Calculated properties

| compound | space group | method | remark | result |
|---|---|---|---|---|
| Ga5As2PS3 | Pmm2, No. 25 | r2SCAN+SOC | - | thermoelectric power of the undoped crystal parallel to the a axis at 900 K -269 uV/K; intrinsic b-axis thermopower at 900 K -992 uV/K; intrinsic Scc(900 K) -817 uV/K |
| ZnO (zinc(II) oxide) | P3m1, No. 156 | r2SCAN+SOC | The undoped crystal's own electrons and holes change the coefficient by 10 μV/K or more up to 10¹⁸ per cm³ at 900 K, and the second set's often at heavier doping and lower temperature too. Those values hang on the gap, and on giving electrons and holes the same relaxation time. r2SCAN usually makes a gap too narrow. HSE06 gives these bands a gap of 2.44 eV | thermoelectric power of the undoped crystal parallel to the a axis at 900 K -498 uV/K; intrinsic Scc(900 K) -577 uV/K |
| YMgGa | P-62m, No. 189 | HSE06+SOC | - | Seebeck coefficient S of the undoped material at room temperature -11 uV/K; Seebeck coefficient S of the undoped material at 600 K -22 uV/K; Seebeck coefficient S of the undoped material at 900 K -28 uV/K |
| DyIr3B2 | P6/mmm, No. 191 | r2SCAN+SOC | The undoped crystal's own electrons and holes change the coefficient by 10 μV/K or more up to 10²¹ per cm³ at 300 K, up to 10²¹ at 600 K and up to 10²¹ at 900 K, and the second set's often at heavier doping and lower temperature too. Those values, of which some even have their sign reversed, hang on the overlap, and on giving electrons and holes the same relaxation time. r2SCAN can close a real gap. In the DFT code and without spin-orbit coupling, HSE06 gives these bands no gap | thermoelectric power of the undoped crystal parallel to the a axis at room temperature -2 uV/K; thermoelectric power of the undoped crystal parallel to the a axis at 600 K -7 uV/K; thermoelectric power of the undoped crystal parallel to the a axis at 900 K -15 uV/K; intrinsic Scc(300 K) -16 uV/K; intrinsic Scc(600 K) -28 uV/K; intrinsic Scc(900 K) -35 uV/K |
| SrNiC2 | Amm2 | r2SCAN+SOC | The undoped crystal's own electrons and holes change the coefficient by 10 μV/K or more up to 10¹⁹ per cm³ at 300 K, up to 10²⁰ at 600 K and up to 10²¹ at 900 K, and the second set's often at heavier doping and lower temperature too. Those values, of which some even have their sign reversed, hang on the gap, and on giving electrons and holes the same relaxation time. r2SCAN usually makes a gap too narrow. HSE06 gives these bands a gap of 0.51 eV | intrinsic Scc(300 K) 219 uV/K; intrinsic Scc(600 K) 206 uV/K; intrinsic Scc(900 K) 208 uV/K |
| Ta2Co2AlSb | I-42d, No. 122 | HSE06+SOC | - | thermoelectric power of the undoped crystal parallel to the a axis at 900 K -159 uV/K; intrinsic Scc(600 K) -568 uV/K; intrinsic Scc(900 K) -482 uV/K |
| AuAsO3 | C2/m | r2SCAN+SOC | The undoped crystal's own electrons and holes change the coefficient by 10 μV/K or more up to 10²⁰ per cm³ at 300 K, up to 10²⁰ at 600 K and up to 10²¹ at 900 K, and the second set's often at heavier doping and lower temperature too. Those values, of which some even have their sign reversed, hang on the overlap, and on giving electrons and holes the same relaxation time. r2SCAN can close a real gap. HSE06 gives these bands a gap of 0.30 eV | thermoelectric power of the undoped crystal along its lowest-resistivity direction at room temperature -6 uV/K; thermoelectric power of the undoped crystal along its lowest-resistivity direction at 600 K -16 uV/K; thermoelectric power of the undoped crystal along its lowest-resistivity direction at 900 K -37 uV/K; 300 K undoped thermopower along the axis of second-highest σ 20 uV/K; 600 K undoped thermopower along the axis of second-highest σ 11 uV/K; 900 K undoped thermopower along the axis of second-highest σ 6 uV/K |
| β-zirconium nitride iodide | - | r2SCAN+SOC | The undoped crystal's own electrons and holes change the coefficient by 10 μV/K or more up to 10¹⁸ per cm³ at 600 K and up to 10¹⁹ at 900 K, and the second set's often at heavier doping and lower temperature too. Those values hang on the gap, and on giving electrons and holes the same relaxation time. r2SCAN usually makes a gap too narrow. HSE06 gives these bands a gap of 1.07 eV | thermoelectric power of the undoped crystal parallel to the a axis at room temperature 149 uV/K; thermoelectric power of the undoped crystal parallel to the a axis at 600 K 38 uV/K; thermoelectric power of the undoped crystal parallel to the a axis at 900 K 6 uV/K; intrinsic Scc(300 K) 959 uV/K; intrinsic Scc(600 K) 496 uV/K; intrinsic Scc(900 K) 347 uV/K |
| AgInSeS | Cc, No. 9 | HSE06+SOC | - | Seebeck coefficient S of the undoped material at 900 K -499 uV/K |
| MgHfN2 | I41/amd | r2SCAN+SOC | - | thermoelectric power of the undoped crystal parallel to the a axis at 600 K -540 uV/K; thermoelectric power of the undoped crystal parallel to the a axis at 900 K -383 uV/K; intrinsic Scc(600 K) 365 uV/K; intrinsic Scc(900 K) 266 uV/K |
| Rb5InPb8 | R-3m, No. 166 | r2SCAN+SOC | The undoped crystal's own electrons and holes change the coefficient by 10 μV/K or more up to 10¹⁹ per cm³ at 600 K and up to 10²⁰ at 900 K, and the second set's often at heavier doping and lower temperature too. Those values hang on the gap, and on giving electrons and holes the same relaxation time. r2SCAN usually makes a gap too narrow. HSE06 gives these bands a gap of 0.50 eV | thermoelectric power of the undoped crystal parallel to the a axis at room temperature -130 uV/K; intrinsic Scc(300 K) -437 uV/K; intrinsic Scc(600 K) -126 uV/K |
| LaAs2P3 | P2_1/m, No. 11 | HSE06+SOC | - | thermoelectric power of the undoped crystal along its lowest-resistivity direction at 600 K -135 uV/K; thermoelectric power of the undoped crystal along its lowest-resistivity direction at 900 K 145 uV/K; 600 K undoped thermopower along the axis of second-highest σ 173 uV/K; 900 K undoped thermopower along the axis of second-highest σ -117 uV/K |
| stannite-type copper zinc tin sulfide | - | HSE06+SOC | - | thermoelectric power of the undoped crystal parallel to the a axis at 600 K -556 uV/K; thermoelectric power of the undoped crystal parallel to the a axis at 900 K -338 uV/K; intrinsic Scc(600 K) -565 uV/K; intrinsic Scc(900 K) -328 uV/K |
| SrCd2As2 | P-3m1 | r2SCAN+SOC | The undoped crystal's own electrons and holes change the coefficient by 10 μV/K or more up to 10¹⁸ per cm³ at 900 K, and the second set's often at heavier doping and lower temperature too. Those values hang on the gap, and on giving electrons and holes the same relaxation time. r2SCAN usually makes a gap too narrow. HSE06 gives these bands a gap of 0.84 eV | thermoelectric power of the undoped crystal parallel to the a axis at 600 K -452 uV/K; thermoelectric power of the undoped crystal parallel to the a axis at 900 K -333 uV/K; intrinsic Scc(600 K) 94 uV/K; intrinsic Scc(900 K) 228 uV/K |
| 2H-silver gallium oxide | - | r2SCAN+SOC | The undoped crystal's own electrons and holes change the coefficient by 10 μV/K or more up to 10¹⁸ per cm³ at 900 K, and the second set's often at heavier doping and lower temperature too. Those values hang on the gap, and on giving electrons and holes the same relaxation time. r2SCAN usually makes a gap too narrow. HSE06 gives these bands a gap of 2.05 eV | thermoelectric power of the undoped crystal parallel to the a axis at 900 K -240 uV/K; intrinsic Scc(900 K) -465 uV/K |
| Ag2GeTeS2 | Imm2 | r2SCAN+SOC | The undoped crystal's own electrons and holes change the coefficient by 10 μV/K or more up to 10¹⁸ per cm³ at 600 K and up to 10¹⁹ at 900 K, and the second set's often at heavier doping and lower temperature too. Those values, of which some even have their sign reversed, hang on the gap, and on giving electrons and holes the same relaxation time. r2SCAN usually makes a gap too narrow. HSE06 gives these bands a gap of 0.97 eV | Seebeck coefficient S of the undoped material at room temperature -296 uV/K; Seebeck coefficient S of the undoped material at 600 K -211 uV/K; Seebeck coefficient S of the undoped material at 900 K -187 uV/K |
| In2GeTe | I-42d, No. 122 | HSE06+SOC | - | Seebeck coefficient S of the undoped material at room temperature -506 uV/K; Seebeck coefficient S of the undoped material at 600 K -254 uV/K; Seebeck coefficient S of the undoped material at 900 K -169 uV/K |
| GeAsTe3 | P-31m, No. 162 | HSE06+SOC | - | Seebeck coefficient S of the undoped material at room temperature -553 uV/K; Seebeck coefficient S of the undoped material at 600 K -254 uV/K; Seebeck coefficient S of the undoped material at 900 K -155 uV/K |
| In2AlN3 | Cmc2_1, No. 36 | r2SCAN+SOC | - | thermoelectric power of the undoped crystal parallel to the a axis at 900 K -616 uV/K; intrinsic b-axis thermopower at 900 K -604 uV/K; intrinsic Scc(900 K) -628 uV/K |
| MgCdTeSe | R3m, No. 160 | HSE06+SOC | - | Seebeck coefficient S of the undoped material at 900 K -398 uV/K |
| β-tin(II) sulfide | Cmcm, No. 63 | HSE06+SOC | - | Seebeck coefficient S of the undoped material at room temperature 270 uV/K; Seebeck coefficient S of the undoped material at 600 K 126 uV/K; Seebeck coefficient S of the undoped material at 900 K 69 uV/K |
| ScAl3C3 | P63/mmc | r2SCAN+SOC | The undoped crystal's own electrons and holes change the coefficient by 10 μV/K or more up to 10¹⁹ per cm³ at 600 K and up to 10²⁰ at 900 K, and the second set's often at heavier doping and lower temperature too. Those values, of which some even have their sign reversed, hang on the gap, and on giving electrons and holes the same relaxation time. r2SCAN usually makes a gap too narrow. HSE06 gives these bands a gap of 0.74 eV | Seebeck coefficient S of the undoped material at 600 K -41 uV/K |
| Bi3SbSe6 | P2_1/m, No. 11 | HSE06+SOC | - | thermoelectric power of the undoped crystal along its lowest-resistivity direction at 600 K -497 uV/K; thermoelectric power of the undoped crystal along its lowest-resistivity direction at 900 K -341 uV/K; 600 K undoped thermopower along the axis of second-highest σ -335 uV/K; 900 K undoped thermopower along the axis of second-highest σ -226 uV/K; undoped Seebeck coefficient along the third-best conducting direction at 600 K -223 uV/K; undoped Seebeck coefficient along the third-best conducting direction at 900 K -149 uV/K |
| Zr2Pt2InSb | I-42d, No. 122 | HSE06+SOC | - | Seebeck coefficient S of the undoped material at 600 K -85 uV/K; Seebeck coefficient S of the undoped material at 900 K -134 uV/K |
| Y2ScN3 | P-3m1, No. 164 | HSE06+SOC | - | Seebeck coefficient S of the undoped material at 600 K -335 uV/K; Seebeck coefficient S of the undoped material at 900 K -228 uV/K |
| Al6C3N2 | R-3m, No. 166 | HSE06+SOC | - | Seebeck coefficient S of the undoped material at room temperature -486 uV/K; Seebeck coefficient S of the undoped material at 600 K -256 uV/K; Seebeck coefficient S of the undoped material at 900 K -182 uV/K |
| HfZrTiPd4As4 | Pm, No. 6 | r2SCAN+SOC | The undoped crystal's own electrons and holes change the coefficient by 10 μV/K or more up to 10²⁰ per cm³ at 300 K, up to 10²¹ at 600 K and up to 10²¹ at 900 K, and the second set's often at heavier doping and lower temperature too. Those values hang on the overlap, and on giving electrons and holes the same relaxation time. r2SCAN can close a real gap. HSE06 gives these bands no gap | Seebeck coefficient S of the undoped material at room temperature 5 uV/K; Seebeck coefficient S of the undoped material at 600 K 14 uV/K; Seebeck coefficient S of the undoped material at 900 K 24 uV/K |
| Ag2Ga2TeSe3 | C2, No. 5 | HSE06+SOC | - | Seebeck coefficient S of the undoped material at 900 K -527 uV/K |
| low-temperature Ru2Ge3 | - | r2SCAN+SOC | The undoped crystal's own electrons and holes change the coefficient by 10 μV/K or more up to 10¹⁸ per cm³ at 600 K and up to 10¹⁹ at 900 K, and the second set's often at heavier doping and lower temperature too. Those values hang on the gap, and on giving electrons and holes the same relaxation time. In the DFT code and without spin-orbit coupling, HSE06 gives these bands a gap of 0.87 eV | thermoelectric power of the undoped crystal parallel to the a axis at room temperature 696 uV/K; thermoelectric power of the undoped crystal parallel to the a axis at 600 K 356 uV/K; thermoelectric power of the undoped crystal parallel to the a axis at 900 K 240 uV/K; intrinsic b-axis thermopower at room temperature 900 uV/K; intrinsic b-axis thermopower at 600 K 482 uV/K; intrinsic b-axis thermopower at 900 K 341 uV/K |
| Bi2GeSe4 | R3m | HSE06+SOC | - | thermoelectric power of the undoped crystal parallel to the a axis at room temperature 35 uV/K; thermoelectric power of the undoped crystal parallel to the a axis at 600 K 8 uV/K; thermoelectric power of the undoped crystal parallel to the a axis at 900 K -14 uV/K; intrinsic Scc(300 K) 153 uV/K; intrinsic Scc(600 K) 147 uV/K; intrinsic Scc(900 K) 111 uV/K |
| Zr2Ru3Sb2 | R3m | r2SCAN+SOC | The undoped crystal's own electrons and holes change the coefficient by 10 μV/K or more up to 10¹⁸ per cm³ at 600 K and up to 10¹⁹ at 900 K, and the second set's often at heavier doping and lower temperature too. Those values hang on the gap, and on giving electrons and holes the same relaxation time. HSE06 gives these bands a gap of 1.15 eV | Seebeck coefficient S of the undoped material at 600 K 503 uV/K; Seebeck coefficient S of the undoped material at 900 K 365 uV/K |
| BiAsSe3 | R3m, No. 160 | HSE06+SOC | - | thermoelectric power of the undoped crystal parallel to the a axis at room temperature -287 uV/K; thermoelectric power of the undoped crystal parallel to the a axis at 600 K -163 uV/K; thermoelectric power of the undoped crystal parallel to the a axis at 900 K -124 uV/K; intrinsic Scc(600 K) 139 uV/K; intrinsic Scc(900 K) 170 uV/K |